Compound, Symmetry, Functional, Result
CaSb2O6, Pbcn, hybrid DFT (HSE06), modulus of elasticity (HSE06) 143 GPa; G 55.1 GPa; bulk modulus calculated with the HSE06 hybrid functional 119 GPa
triclinic copper metavanadate (CuV₂O₆), P1̄, hybrid DFT (HSE06), modulus of elasticity (HSE06) 76 GPa; G 31.4 GPa; lowest shear modulus over all planes and directions 12.2 GPa